Simulation summary

At the r2SCAN level, the orthorhombic FeCoB(111) surface (Fmmm) (top layer Fe, then B) shows a surface energy of 2.7 J/m².
At the r²SCAN+rVV10 level, the (110) surface of Cs4NbO4 (I-4) shows a surface energy of 0.1 J/m².
At the LDA level, the (010) surface of Ti3Ru (Immm) (8.9 Å film) shows a surface energy of 2.3 J/m².
At the RPBE level, the trigonal PdAuIn2(20-21) surface (P-3m1) shows a surface energy of 0.6 J/m².
According to LDA, the (110) surface of RuRhZnSn (F-43m) (8.7 Å film) (remark: doubtful: it includes the strain energy of another functional's geometry) has a surface energy of 1.9 J/m².
At the r2SCAN level, the (102) surface of CdZn3Te4 (I-42m) shows a surface energy of 0.3 J/m².
At the r2SCAN level, the orthorhombic TaRhGe(100) surface (Pnma) (top layer Ta, then Rh) shows a surface energy of 2.8 J/m².
According to r2SCAN, the monoclinic CuAuSe4(001) surface (P2_1/m) (top layer Se, then Cu) has a surface energy of 0.2 J/m².